{"formula": "ScNiRu2Ga4", "sg": "R-3m", "xc": "r²SCAN", "mean atomic volume [Å³ per atom]": 15}
{"formula": "(11-1) monoclinic Ag16Cd8ZrSi7S32 surface", "sg": "Cm, No. 8", "xc": "r²SCAN", "remark": "perhaps lowered by a distortion", "E_surf [J/m^2]": 0.5}
{"formula": "cubic InAs(110) on top of orthorhombic Zn2SnO4(010) [spinel (110)]", "xc": "r2SCAN+rVV10", "work of separation [J/m^2]": 1.58, "shortest interatomic distance across the interface [Å]": 2.11, "interface dipole barrier [eV]": 0.05}
{"formula": "monoclinic Ba3Bi2S7", "sg": "C2/m, No. 12", "xc": "r2SCAN+rVV10", "hole eff. mass (5° from a) [m₀]": 2.4, "hole eff. mass (b direction) [m₀]": 2.4, "hole effective mass mh* at 5° from the (001) normal [m₀]": 10}
{"formula": "Ca2Ge3O8", "sg": "C2/m", "case": "(110) surface, 10.3 Å film", "xc": "r2SCAN+D3(BJ)-ATM", "surface electron affinity (EA) [eV]": 3.1}
{"formula": "rhombohedral Ba3FeUS6", "sg": "R-3c, No. 167", "case": "calculated at 300 K", "xc": "r2SCAN+rVV10", "cubic anharmonic force as a percentage of the harmonic force at classical thermal displacements": 19, "four-phonon percentage of the total scattering rate of heat-carrying phonons": 4, "percent of lattice heat conduction due to interband phonon tunneling": 14}
{"formula": "trigonal KAsTeO6", "sg": "P312, No. 149", "xc": "r²SCAN", "minimum arsenic–oxygen bond distance d_min [Å]": 1.85, "minimum tellurium–oxygen bond distance d_min [Å]": 1.94, "minimum potassium–oxygen bond distance d_min [Å]": 2.74}
{"formula": "wurtzite-stannite copper cadmium germanium sulfide", "case": "F-for-S substitution, at (0, 0.35, 0.9) on Wyckoff site 2a, growth optimized to form this defect", "xc": "r2SCAN with HSE06 band edges", "defect formation energy of the +1 charge state for EF at the valence band edge [eV]": 0.38, "defect formation energy of the -1 charge state for EF at the valence band edge [eV]": 2.51}
{"formula": "Sc0.75V0.25N", "sg": "Fm-3m, No. 225", "case": "randomly substituted solid solution", "xc": "r²SCAN", "ΔH_mix [meV/atom]": 17.4, "enthalpic interaction parameter [eV per shared site]": 0.185, "total spin moment per atom [μ_B/atom]": 0.00, "D_calc [g/cc]": 4.68, "(V − V_Vegard)/V_Vegard [%]": 0.0}
{"formula": "monoclinic C6H6O2S", "sg": "P2_1/c, No. 14", "xc": "r2SCAN+rVV10", "minimum hydrogen–oxygen bond distance d_min [Å]": 0.99, "minimum carbon–hydrogen bond distance d_min [Å]": 1.08, "minimum carbon–oxygen bond distance d_min [Å]": 1.34, "shortest C–C distance [Å]": 1.35, "minimum carbon–sulfur bond distance d_min [Å]": 1.68}
{"formula": "cubic NiHfF6", "sg": "Fm-3m, No. 225", "xc": "r2SCAN+U", "mean Ni spin moment together with the spin it induces in its surroundings [μ_B]": 2}
{"formula": "triclinic MgMoO4·H2O", "sg": "P-1, No. 2", "xc": "r²SCAN", "calculated E_gap [eV]": 4.6}
{"formula": "triclinic Sr3Ga4O9", "sg": "P-1, No. 2", "case": "free holes", "xc": "r2SCAN + SOC", "remark": "The holes are so heavy that they may hop rather than move in bands, which the calculation assumes", "Seebeck coefficient at 600 K and a carrier concentration of 1e+18 cm⁻³ [uV/K]": 785, "Seebeck coefficient at 600 K and a carrier concentration of 1e+19 cm⁻³ [uV/K]": 587, "Seebeck coefficient at 600 K and a carrier concentration of 1e+20 cm⁻³ [uV/K]": 389, "Seebeck coefficient at 600 K and a carrier concentration of 1e+21 cm⁻³ [uV/K]": 194}
{"formula": "Ti5Ge4", "sg": "P41212", "case": "interstitial O", "xc": "r²SCAN", "O binding energy (one added atom) [eV]": 2.93, "effective volume of one added oxygen atom [Å³]": 8.6, "change in total cell magnetisation on addition of one oxygen atom [μ_B]": 0.00}
{"formula": "rock-salt HfN", "sg": "Fm-3m", "case": "+2.4% uniaxial strain along [111]", "measured": "unstrained HfN (Fm-3m): density 14 g/cm³ (theoretical density); unstrained HfN (fcc, Fm-3m): a = 4.52 Å", "xc": "r²SCAN", "cell parameter a [Å]": 4.541, "D_calc [g/cc]": 13.67, "average distance from each atom to its closest neighbor [Å]": 2.270, "shortest Hf nearest-neighbour distance [Å]": 2.270, "maximum first-shell Hf–neighbour separation r_max [Å]": 2.270, "avg. transverse strain εT [%]": -0.705}
{"formula": "tetragonal Cs2SbCl6", "sg": "I4_1/amd, No. 141", "xc": "r2SCAN+rVV10", "calculated band gap including spin-orbit coupling [eV]": 0.00}
{"formula": "Na2TiSi4O11", "sg": "I4/m", "measured": "density 2.75 g/cm³ (narsarsukite)", "xc": "r²SCAN", "distance to the convex hull [meV/atom]": 11, "E_coh per atom [eV/atom]": 6.08, "D_calc [g/cc]": 2.82}
{"formula": "tetragonal FeIrAl2", "sg": "P4/mmm, No. 123", "xc": "r2SCAN + SOC", "orbital moment of Ir for c-axis magnetisation [μ_B]": 0.006}
{"formula": "Mg2ZrTaN4", "sg": "P2/m", "xc": "r²SCAN", "D_calc [g/cc]": 7.190, "average distance from each atom to its closest neighbor [Å]": 2.183, "cell parameter a [Å]": 5.427, "b lattice parameter [Å]": 3.123, "unit-cell edge length c [Å]": 5.439, "β (conventional cell) [degrees]": 109.3}
{"formula": "hexagonal LiAsF6·3H2O", "sg": "P6_3mc, No. 186", "xc": "r²SCAN", "remark": "signs depend on the cell's orientation", "d33 (SHG) [pm/V]": -0.52, "d31 (SHG) [pm/V]": -0.18}
{"formula": "(0001) hexagonal In4Hf9N6 surface", "sg": "P-6m2, No. 187", "xc": "r²SCAN", "E_surf [J/m^2]": 0.9}
{"formula": "orthorhombic NbPtSi", "sg": "Pnma, No. 62", "xc": "r²SCAN", "g(EF) [per eV per atom]": 0.49}
{"formula": "tetragonal TiW2B2", "sg": "P4/mbm, No. 127", "xc": "r²SCAN", "Ti 3d partial density of states at the Fermi level per eV per Ti atom": 0.38, "W 5d partial density of states at the Fermi level per eV per W atom": 0.23, "B 2p partial density of states at the Fermi level per eV per B atom": 0.042}
{"formula": "monoclinic Cs2PaF7", "sg": "C2/c, No. 15", "case": "n-type carriers", "xc": "r2SCAN + SOC", "remark": "The electrons are so heavy that they may hop rather than move in bands, which the calculation assumes", "Seebeck coefficient at 300 K and a carrier concentration of 1e+18 cm⁻³ [uV/K]": -811, "Seebeck coefficient at 300 K and a carrier concentration of 1e+19 cm⁻³ [uV/K]": -613, "Seebeck coefficient at 300 K and a carrier concentration of 1e+20 cm⁻³ [uV/K]": -414, "Seebeck coefficient at 300 K and a carrier concentration of 1e+21 cm⁻³ [uV/K]": -211}